cubic ordered Sn0.5Ge0.5Br4 (#216) / r²SCAN+rVV10 / unit cell volume 1405 Å³ / number of atoms in the cell 40
tetragonal CuK4O12Pu3 (#139) / r²SCAN+U / unit cell volume (40 atoms) 584.8 Å³
Ga2SnGeSb2Te8 (Pm) / r²SCAN+rVV10 / unit cell volume 420.7 Å³ / number of atoms in the cell 14
hexagonal ordered Cd0.5Mg0.5O (#194) / SCAN+rVV10 / unit cell volume (8 atoms) 124.8 Å³ / volume per atom 15.61 Å³
BaPbO3 (Imma) / r2SCAN meta-GGA / unit cell volume (20 atoms) 317.0 Å³ / volume per atom 15.85 Å³
tetragonal Al2CoMoNi2 (#139) / EAM (force field) / unit cell volume 331.4 Å³ / number of formula units Z 4
triclinic CdMgP3SbSi2 (#1) / DFT (PBEsol) / unit cell volume (8 atoms) 181.6 Å³
orthorhombic Cu2HgS2Se2Sn (#42) / HSE06 hybrid DFT / unit cell volume (Z = 4) 742.9 Å³ / volume per atom 23.21 Å³
monoclinic BaLu2Se6Sr (#8) / MACE-MPA-0+D3(BJ) (machine-learned potential) / unit cell volume 595.7 Å³ / number of formula units Z 2
monoclinic GeO4Si (#7) / PBE+D3 / unit cell volume 173.8 Å³ / number of formula units Z 2
trigonal N39Nb6Ti30W (#162) / r2SCAN meta-GGA / unit cell volume (Z = 1) 748.6 Å³
tetragonal GeLaO8SiTa (#119) / SevenNet-l3i5 (machine-learned potential) / unit cell volume 302.7 Å³ / number of atoms in the cell 24
hexagonal Al2CaPt3 (#191) / DFT (PBEsol) / unit cell volume (Z = 1) 104.6 Å³
hexagonal Ga2PZr6 (#189) / HISS / unit cell volume 178.5 Å³ / number of formula units Z 1
rhombohedral Ge7MgRh3 (#167) / r2SCAN meta-GGA / unit cell volume (hexagonal axes, 66 atoms) 1089 Å³
tetragonal AlMnSi (#107) / DFT (PBEsol) / unit cell volume 71.42 Å³ / number of atoms in the cell 6
rhombohedral Cd4Se3Te (#166) / PET-MAD-S 1.6 (machine-learned potential) / unit cell volume (hexagonal axes) 580.8 Å³ / number of formula units Z 3
CsGaS2-mC16 (C2/c) / r²SCAN+rVV10 / unit cell volume (16 atoms) 482.4 Å³
rhombohedral C4MoTi3 (#166) / r²SCAN+rVV10 / unit cell volume (hexagonal axes) 242.5 Å³ / number of formula units Z 3
triclinic Ag2Fe2O5Zr (#1) / r²SCAN+U / unit cell volume (80 atoms) 989.6 Å³
InGaSe2 (P63mc) / PBE+D3 / unit cell volume 221.1 Å³ / number of formula units Z 2 / volume per atom 27.64 Å³
FeCoNi (I4mm) / MACE-MPA-0 (machine-learned potential) / unit cell volume (Z = 2) 67.70 Å³
hexagonal BaGePd2 (#194) / r2SCAN meta-GGA / unit cell volume 188.5 Å³ / number of atoms in the cell 8
tetragonal InLa2NiSb4 (#115) / DFT (PBEsol) / unit cell volume (8 atoms) 201.3 Å³